formula & method & remark & result \\
\hline
amorphous La59Hf31Pb5Te5 oxide & r2SCAN+rVV10 & a learned potential made the glass & harmonic c$_{V}$ at 100 K 0.151 J g⁻¹ K⁻¹; harmonic c$_{V}$ at 150 K 0.211 J g⁻¹ K⁻¹; harmonic c$_{V}$ at 200 K 0.253 J g⁻¹ K⁻¹; harmonic c$_{V}$ at 250 K 0.282 J g⁻¹ K⁻¹; harmonic c$_{V}$ at room temperature 0.302 J g⁻¹ K⁻¹; harmonic c$_{V}$ at 400 K 0.326 J g⁻¹ K⁻¹ \\
non-crystalline Al$_{0.55}$Si$_{0.45}$O$_{0.827}$N$_{0.599}$ & r2SCAN+rVV10 & a learned potential made the glass & harmonic c$_{V}$ at 500 K 0.987 J g⁻¹ K⁻¹; harmonic c$_{V}$ at 600 K 1.05 J g⁻¹ K⁻¹ \\
non-crystalline Ge$_{29}$As$_{22}$Se$_{27}$S$_{22}$ & r2SCAN+rVV10 & a learned potential made the glass & harmonic c$_{V}$ at 100 K 0.233 J g⁻¹ K⁻¹; harmonic c$_{V}$ at 150 K 0.291 J g⁻¹ K⁻¹; harmonic c$_{V}$ at 200 K 0.322 J g⁻¹ K⁻¹; harmonic c$_{V}$ at 250 K 0.340 J g⁻¹ K⁻¹; harmonic c$_{V}$ at room temperature 0.350 J g⁻¹ K⁻¹; harmonic c$_{V}$ at 400 K 0.362 J g⁻¹ K⁻¹ \\
non-crystalline 61.1ZnO–20.8In$_{2}$O$_{3}$–18.1Ga$_{2}$O$_{3}$ (mol%) & r2SCAN+rVV10 & a learned potential made the glass & harmonic c$_{V}$ at 500 K 0.507 J g⁻¹ K⁻¹; harmonic c$_{V}$ at 600 K 0.522 J g⁻¹ K⁻¹ \\
non-crystalline 80.2Al$_{2}$O$_{3}$–19.8SiO$_{2}$ (mol%) & r2SCAN+rVV10 & a learned potential made the glass & harmonic c$_{V}$ at 500 K 1.01 J g⁻¹ K⁻¹; harmonic c$_{V}$ at 600 K 1.07 J g⁻¹ K⁻¹ \\
amorphous As43Te32Se25 & r2SCAN+rVV10 & a learned potential made the glass & harmonic c$_{V}$ at 100 K 0.200 J g⁻¹ K⁻¹; harmonic c$_{V}$ at 150 K 0.232 J g⁻¹ K⁻¹; harmonic c$_{V}$ at 200 K 0.246 J g⁻¹ K⁻¹; harmonic c$_{V}$ at 250 K 0.254 J g⁻¹ K⁻¹; harmonic c$_{V}$ at room temperature 0.258 J g⁻¹ K⁻¹; harmonic c$_{V}$ at 400 K 0.263 J g⁻¹ K⁻¹ \\
a-Co$_{85}$Hf$_{15}$ & DFT-r2SCAN & a learned potential made the glass & harmonic c$_{V}$ at 500 K 0.316 J g⁻¹ K⁻¹; harmonic c$_{V}$ at 600 K 0.318 J g⁻¹ K⁻¹ \\
non-crystalline Si$_{49}$C$_{40}$N$_{11}$ (density 2.800 g/cm³) & r2SCAN+rVV10 & a learned potential made the glass & harmonic c$_{V}$ at 100 K 0.158 J g⁻¹ K⁻¹; harmonic c$_{V}$ at 150 K 0.328 J g⁻¹ K⁻¹; harmonic c$_{V}$ at 200 K 0.489 J g⁻¹ K⁻¹; harmonic c$_{V}$ at 250 K 0.627 J g⁻¹ K⁻¹; harmonic c$_{V}$ at room temperature 0.740 J g⁻¹ K⁻¹; harmonic c$_{V}$ at 400 K 0.899 J g⁻¹ K⁻¹ \\
amorphous Si87Mg13 oxynitride with 58% N & r2SCAN+rVV10 & a learned potential made the glass & harmonic c$_{V}$ at 100 K 0.204 J g⁻¹ K⁻¹; harmonic c$_{V}$ at 150 K 0.361 J g⁻¹ K⁻¹; harmonic c$_{V}$ at 200 K 0.501 J g⁻¹ K⁻¹; harmonic c$_{V}$ at 250 K 0.621 J g⁻¹ K⁻¹; harmonic c$_{V}$ at room temperature 0.722 J g⁻¹ K⁻¹; harmonic c$_{V}$ at 400 K 0.873 J g⁻¹ K⁻¹ \\
non-crystalline C$_{85}$Si$_{9}$N$_{6}$ (density 3.176 g/cm³) & r2SCAN+rVV10 & a learned potential made the glass; the glass is under strong stress & harmonic c$_{V}$ at 100 K 0.0814 J g⁻¹ K⁻¹; harmonic c$_{V}$ at 150 K 0.206 J g⁻¹ K⁻¹; harmonic c$_{V}$ at 200 K 0.357 J g⁻¹ K⁻¹; harmonic c$_{V}$ at 250 K 0.516 J g⁻¹ K⁻¹; harmonic c$_{V}$ at room temperature 0.670 J g⁻¹ K⁻¹; harmonic c$_{V}$ at 400 K 0.939 J g⁻¹ K⁻¹ \\
non-crystalline 55.7SnO$_{2}$–19Al$_{2}$O$_{3}$–17.7SiO$_{2}$–7.6In$_{2}$O$_{3}$ (mol%) & r2SCAN+rVV10 & a learned potential made the glass & harmonic c$_{V}$ at 100 K 0.173 J g⁻¹ K⁻¹; harmonic c$_{V}$ at 150 K 0.269 J g⁻¹ K⁻¹; harmonic c$_{V}$ at 200 K 0.348 J g⁻¹ K⁻¹; harmonic c$_{V}$ at 250 K 0.410 J g⁻¹ K⁻¹; harmonic c$_{V}$ at room temperature 0.457 J g⁻¹ K⁻¹; harmonic c$_{V}$ at 400 K 0.521 J g⁻¹ K⁻¹ \\
amorphous Hf72Sr28 oxynitride with 18% N & r2SCAN+rVV10 & a learned potential made the glass & harmonic c$_{V}$ at 100 K 0.133 J g⁻¹ K⁻¹; harmonic c$_{V}$ at 150 K 0.188 J g⁻¹ K⁻¹; harmonic c$_{V}$ at 200 K 0.230 J g⁻¹ K⁻¹; harmonic c$_{V}$ at 250 K 0.261 J g⁻¹ K⁻¹; harmonic c$_{V}$ at room temperature 0.283 J g⁻¹ K⁻¹; harmonic c$_{V}$ at 400 K 0.312 J g⁻¹ K⁻¹ \\
non-crystalline Sb$_{26}$Ge$_{12}$S$_{49}$Se$_{13}$ & r2SCAN+rVV10 & a learned potential made the glass & harmonic c$_{V}$ at 500 K 0.364 J g⁻¹ K⁻¹; harmonic c$_{V}$ at 600 K 0.368 J g⁻¹ K⁻¹ \\
non-crystalline 42.7La$_{2}$O$_{3}$–16.2Nb$_{2}$O$_{5}$–29.1SiO$_{2}$–12Bi$_{2}$O$_{3}$ (mol%) & r2SCAN+rVV10 & a learned potential made the glass & harmonic c$_{V}$ at 500 K 0.415 J g⁻¹ K⁻¹; harmonic c$_{V}$ at 600 K 0.428 J g⁻¹ K⁻¹ \\
amorphous Al51Si49 oxide & r2SCAN+rVV10 & a learned potential made the glass & harmonic c$_{V}$ at 100 K 0.251 J g⁻¹ K⁻¹; harmonic c$_{V}$ at 150 K 0.413 J g⁻¹ K⁻¹; harmonic c$_{V}$ at 200 K 0.551 J g⁻¹ K⁻¹; harmonic c$_{V}$ at 250 K 0.667 J g⁻¹ K⁻¹; harmonic c$_{V}$ at room temperature 0.761 J g⁻¹ K⁻¹; harmonic c$_{V}$ at 400 K 0.901 J g⁻¹ K⁻¹ \\
non-crystalline Si$_{66}$C$_{34}$ (density 2.531 g/cm³) & r2SCAN+rVV10 & a learned potential made the glass & harmonic c$_{V}$ at 100 K 0.218 J g⁻¹ K⁻¹; harmonic c$_{V}$ at 150 K 0.394 J g⁻¹ K⁻¹; harmonic c$_{V}$ at 200 K 0.542 J g⁻¹ K⁻¹; harmonic c$_{V}$ at 250 K 0.659 J g⁻¹ K⁻¹; harmonic c$_{V}$ at room temperature 0.749 J g⁻¹ K⁻¹; harmonic c$_{V}$ at 400 K 0.869 J g⁻¹ K⁻¹ \\